First-principles data

ReTb₃B₇ (space group Cmcm, No. 63) by DFT (r2SCAN) => abs. cross section per particle volume (small sphere in water, 400–700 nm) 12 μm²/μm³, abs. cross section per particle volume (small sphere in water, 700–1350 nm) 5.7 μm²/μm³
InPt₆Mn (space group P4/mmm, No. 123) by DFT (r2SCAN) => abs. cross section per particle volume (small sphere in water, 400–700 nm) 12 μm²/μm³, abs. cross section per particle volume (small sphere in water, 700–1350 nm) 4.6 μm²/μm³
Pt₇Sm₃Sb₄ (space group C2/m, No. 12) by DFT (r2SCAN) => abs. cross section per particle volume (small sphere in water, 400–700 nm) 13 μm²/μm³, abs. cross section per particle volume (small sphere in water, 700–1350 nm) 5.8 μm²/μm³
InCrSe2 (space group R3m) by DFT (r2SCAN) => abs. cross section per particle volume (small sphere in water, 400–700 nm) 10 μm²/μm³, abs. cross section per particle volume (small sphere in water, 700–1350 nm) 3.3 μm²/μm³
RuTc (space group P6̄m2, No. 187) by DFT (r2SCAN) => abs. cross section per particle volume (small sphere in water, 400–700 nm) 5.7 μm²/μm³, abs. cross section per particle volume (small sphere in water, 700–1350 nm) 3.3 μm²/μm³
BiSn₂Ag₇Mg₂ (space group Cmmm, No. 65) by DFT (r2SCAN) => abs. cross section per particle volume (small sphere in water, 400–700 nm) 17 μm²/μm³, abs. cross section per particle volume (small sphere in water, 700–1350 nm) 4.2 μm²/μm³
Pt₂Nb₃Ti₃ (space group R32, No. 155) by DFT (r2SCAN) => abs. cross section per particle volume (small sphere in water, 400–700 nm) 12 μm²/μm³, abs. cross section per particle volume (small sphere in water, 700–1350 nm) 2.7 μm²/μm³
Rh2AuSn4 (space group R-3m) by DFT (r2SCAN) => abs. cross section per particle volume (small sphere in water, 400–700 nm) 15 μm²/μm³, abs. cross section per particle volume (small sphere in water, 700–1350 nm) 6.4 μm²/μm³
Au₂Pd₆Hf (space group P4₂/mnm, No. 136) by DFT (r2SCAN) => abs. cross section per particle volume (small sphere in water, 400–700 nm) 14 μm²/μm³, abs. cross section per particle volume (small sphere in water, 700–1350 nm) 5.6 μm²/μm³
Rh₅NbMg₂B₂ (space group P4/mbm, No. 127) by DFT (r2SCAN) => abs. cross section per particle volume (small sphere in water, 400–700 nm) 11 μm²/μm³, abs. cross section per particle volume (small sphere in water, 700–1350 nm) 5.7 μm²/μm³
Zn₄Ni (space group I4/m, No. 87) by DFT (r2SCAN) => abs. cross section per particle volume (small sphere in water, 400–700 nm) 12 μm²/μm³, abs. cross section per particle volume (small sphere in water, 700–1350 nm) 4.0 μm²/μm³
Cs3Ag2Br7 (space group I4/mmm) by r2SCAN+rVV10 => abs. cross section per particle volume (small sphere in water, 400–700 nm) 7.7 μm²/μm³, abs. cross section per particle volume (small sphere in water, 700–1350 nm) 31 μm²/μm³